First-principles data

r2SCAN gives Gd5Ru2O12 (C2/m) a directionally averaged linear thermal expansion coefficient αL at 1000 K of 8.0 10⁻⁶/K and a directionally averaged linear thermal expansion coefficient αL at 1300 K of 8.1 10⁻⁶/K.
r2SCAN gives CdO (Fm-3m) a directionally averaged linear thermal expansion coefficient αL at 100 K of 6.4 10⁻⁶/K, a directionally averaged linear thermal expansion coefficient αL at 200 K of 10.8 10⁻⁶/K, a directionally averaged linear thermal expansion coefficient αL at room temperature of 12.3 10⁻⁶/K, a directionally averaged linear thermal expansion coefficient αL at 400 K of 13.0 10⁻⁶/K, a directionally averaged linear thermal expansion coefficient αL at 500 K of 13.3 10⁻⁶/K and a directionally averaged linear thermal expansion coefficient αL at 700 K of 13.6 10⁻⁶/K. In the lab, it shows a linear thermal expansion coefficient of 13.2 10⁻⁶/K (293 K).